We ran HSE06 hybrid DFT on orthorhombic Th2AsON (Cmme, #67) and found that its cell volume (20 atoms) is 390.0 Å³.
We ran DFT (PBE) on hexagonal HfMo2B6 (P6/mmm, #191) and found that its cell volume is 82.53 Å³ and its number of formula units Z is 1.
When hcp Sr (P63/mmc, #194) is calculated with SevenNet-l3i5 (machine-learned potential), the cell volume (2 atoms) is 109.9 Å³ and the volume per atom is 54.97 Å³.
When cubic LaB6 (Pm-3m, #221) is calculated with r2SCAN meta-GGA, the cell volume (7 atoms) is 71.61 Å³.
We ran MACE-MPA-0+D3(BJ) (machine-learned potential) on tetragonal GaN5O14 (I-4, #82) and found that its cell volume (40 atoms) is 561.6 Å³.
When hexagonal NaF (P63/mmc, #194) is calculated with HSE06 hybrid DFT, the cell volume is 50.12 Å³, the number of atoms in the cell is 4 and the volume per atom is 12.53 Å³.
When ScInGa2Al4P8 (Pm) is calculated with PET-OMat-S+D3(BJ) (machine-learned potential), the cell volume is 343.0 Å³ and the number of atoms in the cell is 16.
We ran r2SCAN meta-GGA on beta-quartz SiO2 and found that its cell volume (Z = 3) is 124.7 Å³ and its volume per atom is 13.86 Å³.
We ran r2SCAN meta-GGA on CaYAu2Ga4 (Amm2) and found that its cell volume is 307.4 Å³ and its number of formula units Z is 2.
We ran r²SCAN+D4 on rock-salt TmSb and found that its cell volume is 236.8 Å³, its number of atoms in the cell is 8 and its volume per atom is 29.60 Å³.
We ran HSE06 hybrid DFT on hexagonal Ba2Zn2SiGe (P-6m2, #187) and found that its cell volume is 165.4 Å³ and its number of formula units Z is 1.
When cubic LiCu2Si (Fm-3m, #225) is calculated with r2SCAN meta-GGA, the cell volume (16 atoms) is 185.2 Å³.
When simple cubic Bi is calculated with DFT-LDA, the cell volume is 33.15 Å³ and the number of atoms in the cell is 1.
When hexagonal TaNbCo6 (P-6m2, #187) is calculated with DFT (PBE), the cell volume is 96.15 Å³ and the number of formula units Z is 1.
When cubic Ba4As3 (I-43d, #220) is calculated with r²SCAN+rVV10, the cell volume is 974.1 Å³ and the number of formula units Z is 4.
When perovskite DyFeO3 is calculated with r²SCAN+U, the cell volume (20 atoms) is 224.8 Å³.
We ran HSE06 hybrid DFT on orthorhombic MgLu2O4 (Cmce, #64) and found that its cell volume is 332.6 Å³ and its number of formula units Z is 4.
When tetragonal ZrOS (P4/nmm) is calculated with r2SCAN meta-GGA, the cell volume is 82.68 Å³ and the number of atoms in the cell is 6.
When tetragonal ordered Sn0.5Ge0.5O2 (I-4, #82) is calculated with DFT (PBEsol), the cell volume is 224.2 Å³ and the number of atoms in the cell is 12.
When NiAs-type IrSn is calculated with DFT (PBEsol), the cell volume is 76.77 Å³ and the number of atoms in the cell is 4.
When γ-GaSe (R3m) is calculated with PET-OMAD-S+D3(BJ) (machine-learned potential), the cell volume (hexagonal axes, 12 atoms) is 274.3 Å³.
When orthorhombic Al2Ru (Pmmm, #47) is calculated with HSE12s, the cell volume is 81.97 Å³, the number of formula units Z is 2 and the volume per atom is 13.66 Å³.
We ran rVV10 on orthorhombic BSeCl (Amm2, #38) and found that its cell volume (6 atoms) is 144.2 Å³ and its volume per atom is 24.03 Å³.
We ran r2SCAN meta-GGA on CuFeTeSe (I212121) and found that its cell volume (16 atoms) is 377.0 Å³.